DFT results

| Crystal | Symmetry | Case | Method | Remark | Result |
|---|---|---|---|---|---|
| Ho2CuB4O10 | P21/c | - | hybrid DFT (HSE06) | 4f moments left out | largest unsigned sphere-projected magnetic moment among copper sites 0.75 Bohr magnetons |
| orthorhombic Mg2Rh2B (magnesium rhodium boride) | Cmmm, No. 65 | - | DFT (r2SCAN) | - | density of states at the Fermi level 0.19 per eV per atom |
| orthorhombic GdCrO3 (gadolinium chromite) | Pnma, No. 62 | - | DFT (r2SCAN) | - | elongation of the Wulff shape 1.01; flatness of the Wulff construction 1.03; weighted surface energy γ̄ (Wulff shape) 1.68 J m⁻²; energy of formation for a particle 5 nanometres in size -3.001 eV atom⁻¹ |
| triclinic C22H16AgN2O8S8 | P-1, No. 2 | - | r2SCAN+rVV10 | - | ΔEf -0.06 eV atom⁻¹ |
| hexagonal Zr2Fe3Ge (zirconium iron germanide) | P6_3/mmc, No. 194 | - | r2SCAN+DMFT at 600 K with a fixed double counting, paramagnetic | - | DMFT-calculated electronic gap of the paramagnet 0.0 eV; largest instantaneous local magnetic moment along one axis from DMFT 2.03 Bohr magnetons; long-time local moment from DMFT 1.09 Bohr magnetons |
| triclinic Na2CuMnCl6 (sodium copper manganese chloride) | P1, No. 1 | - | hybrid DFT (HSE06) | - | calculated electronic band gap 2.22 eV |
| Ag7ZnGa2Sn2 | Cmmm | - | DFT (r2SCAN) | - | n(Ag 4d) per atom summed over filled states 9.8; EF-referenced center of mass of the occupied Ag 4d partial DOS -5.01 eV; n(Zn 3d) per atom summed over filled states 10; EF-referenced center of mass of the occupied Zn 3d partial DOS -7.62 eV; n(Ga 4s) per atom summed over filled states 1.4; EF-referenced center of mass of the occupied Ga 4s partial DOS -5.97 eV |
| GeP | R3m | sheet, 3 layers | HSE06+D3(BJ) | doubtful | surface IP 5.32 eV |